DFT (r2SCAN) gives Hf9HgSn2 (P4/mmm, tetragonal) (partner: MgO(001), face: (1 0 0)) a work of adhesion to MgO(001) (r2SCAN) of 1.94 J/m².